Calculated properties

compound & space group & system & functional & result \\
\hline
monoclinic Fe$_{5}$CoAl$_{6}$ & P2/m & (0 1 0) face, outermost layer 3 Al, subsurface Fe$_{2}$Co and, on the other side, outermost layer 3 Fe, subsurface 3 Al & r2SCAN & mean surface energy 2.24 J/m²; mean tensile surface stress averaged over directions 1.3 N/m \\
LaFe3(BO3)4 & R32 & (11-23) surface, ending in O over half a plane of O, La (out of LaO), half a plane of B, half a plane of O, O, BO, half a plane of Fe, O (out of 3 O) and O and, on the other side, ending in 2 O (out of 3 O) over B, half a plane of Fe, O, half a plane of O, Fe, half a plane of B, O (out of LaO), half a plane of O and 3 O & r2SCAN+U & mean surface energy 0.98 J/m²; filled surface states above valence top 0.54 eV; empty surface states below conduction bottom 0.61 eV; mean tensile surface stress averaged over directions 0.9 N/m \\
cubic SmTl$_{3}$ & Pm$\bar{3}$m & (1 0 0) face, outermost layer 2 Tl, subsurface SmTl and, on the other side, outermost layer SmTl, subsurface 2 Tl & r2SCAN & mean surface energy 0.73 J/m²; mean tensile surface stress averaged over directions 1.5 N/m \\
hexagonal Na$_{6}$CoS$_{4}$ & P6$_{3}$mc & (0001) face, outermost layer half a layer of Na, subsurface 3 Na and S and, on the other side, outermost layer half a layer of Na, subsurface Co & r2SCAN & mean surface energy 0.49 J/m²; mean tensile surface stress averaged over directions -0.1 N/m \\